{"formula": "Co2HfSi", "sg": "Fm-3m", "xc": "r2SCAN", "volume of the unit cell (Z = 4) [Å³]": 207.4}
{"formula": "Zn2Nd", "sg": "Imma, No. 74", "xc": "r2SCAN", "volume of the unit cell (Z = 4) [Å³]": 253.0}
{"formula": "Sc3Cu2Zn3", "sg": "P-62m", "xc": "PET-OMAD-S (machine-learned potential)", "volume of the unit cell [Å³]": 133.7, "number of formula units Z": 1, "volume per atom [Å³]": 16.71}
{"formula": "ULuBa2O6", "sg": "P21/c, No. 14", "xc": "PBE", "volume of the unit cell [Å³]": 328.2, "number of formula units Z": 2}
{"formula": "monoclinic WMgO4", "xc": "PBEsol", "volume of the unit cell (Z = 2) [Å³]": 131.4}
{"formula": "TaNbAl6", "sg": "Cmmm", "xc": "vdW-DF-cx", "volume of the unit cell (16 atoms) [Å³]": 254.3}
{"formula": "Zr2N2O", "sg": "I4/mmm, No. 139", "xc": "r2SCAN", "volume of the unit cell (10 atoms) [Å³]": 178.2}
{"formula": "NiTaHfSi3", "sg": "Amm2, No. 38", "xc": "LDA", "volume of the unit cell (12 atoms) [Å³]": 176.6}
{"formula": "MoW2Mn6Si3", "sg": "C2/m", "xc": "PBEsol", "volume of the unit cell (Z = 2) [Å³]": 283.3, "volume per atom [Å³]": 11.81}
{"formula": "VIr2O6", "sg": "P42/mnm", "xc": "PBE+U", "volume of the unit cell (Z = 2) [Å³]": 194.2}
{"formula": "In3Sc2", "sg": "P4/m, No. 83", "xc": "r2SCAN", "volume of the unit cell [Å³]": 225.9, "number of formula units Z": 2}
{"formula": "Nb3Ir", "sg": "Pm-3n", "xc": "PBEsol", "volume of the unit cell [Å³]": 133.7, "number of atoms in the cell": 8, "volume per atom [Å³]": 16.71}
{"formula": "Cu3Co3OsNb", "sg": "P-4m2, No. 115", "xc": "PBEsol", "volume of the unit cell [Å³]": 96.02, "number of formula units Z": 1}
{"formula": "SnGeTe2", "sg": "Imma", "xc": "r2SCAN", "volume of the unit cell [Å³]": 944.0, "number of formula units Z": 8}
{"formula": "RhRu", "sg": "Pmmn, No. 59", "xc": "MACE-MPA-0 (machine-learned potential)", "volume of the unit cell (Z = 2) [Å³]": 56.39}
{"formula": "InCu2Zr2", "sg": "P4/mbm, No. 127", "xc": "r2SCAN", "volume of the unit cell [Å³]": 179.6, "number of formula units Z": 2}
{"formula": "Fe2NaRbO4", "sg": "C2, No. 5", "xc": "PBE", "volume of the unit cell [Å³]": 495.4, "number of atoms in the cell": 32}
{"formula": "W2AlTlO8", "sg": "P-3m1, No. 164", "xc": "MACE-MPA-0 (machine-learned potential)", "volume of the unit cell (Z = 1) [Å³]": 210.5}
{"formula": "LiSiBO4", "sg": "I-4, No. 82", "xc": "r2SCANh", "volume of the unit cell (Z = 2) [Å³]": 130.9}
{"formula": "YIr2In", "sg": "P63/mmc", "xc": "BEEF-vdW", "volume of the unit cell (Z = 2) [Å³]": 162.4}
{"formula": "RuSe2", "sg": "Pa-3, No. 205", "xc": "PBE", "volume of the unit cell [Å³]": 215.8, "number of formula units Z": 4}
{"formula": "Mg6Tb", "sg": "R-3m, No. 166", "xc": "PBE", "volume of the unit cell (hexagonal axes, 42 atoms) [Å³]": 1008}
{"formula": "Sn3SiC2", "sg": "P3m1, No. 156", "xc": "LDA", "volume of the unit cell (6 atoms) [Å³]": 110.4}
{"formula": "rock-salt LuS", "xc": "PET-OMAD-S (machine-learned potential)", "volume of the unit cell [Å³]": 150.1, "number of atoms in the cell": 8, "volume per atom [Å³]": 18.76}
{"formula": "ScNbB2", "sg": "Pmn21", "xc": "MACE-MPA-0 (machine-learned potential)", "volume of the unit cell [Å³]": 96.54, "number of atoms in the cell": 8, "volume per atom [Å³]": 12.07}
{"formula": "AlInAsP", "sg": "Pmm2, No. 25", "xc": "PET-OMAD-S (machine-learned potential)", "volume of the unit cell [Å³]": 96.11, "number of atoms in the cell": 4}
{"formula": "CoCu2SiO4", "sg": "Pmn21, No. 31", "xc": "PBE+U", "volume of the unit cell (16 atoms) [Å³]": 185.0}
{"formula": "ZnCa3O4", "sg": "I4/mmm, No. 139", "xc": "PBEsol", "volume of the unit cell (16 atoms) [Å³]": 201.4}
{"formula": "AlInSe2", "sg": "I4/mcm, No. 140", "xc": "r2SCAN", "volume of the unit cell (16 atoms) [Å³]": 411.4}
{"formula": "Bi2PtLi5", "sg": "P-4m2, No. 115", "xc": "r2SCAN", "volume of the unit cell [Å³]": 144.4, "number of formula units Z": 1}
{"formula": "InBN2", "sg": "P3m1", "xc": "PBEsol", "volume of the unit cell (Z = 1) [Å³]": 41.54}
{"formula": "CdCu6Cl8", "sg": "Fm-3m, No. 225", "xc": "PBE", "volume of the unit cell [Å³]": 1111, "number of formula units Z": 4, "volume per atom [Å³]": 18.52}